We ran DFT-r2SCAN on Sr3Ca12Al (P4/mmm) and found that its interband ε2 (3 eV) is 2.9 and its interband ε2 (5 eV) is 2.6.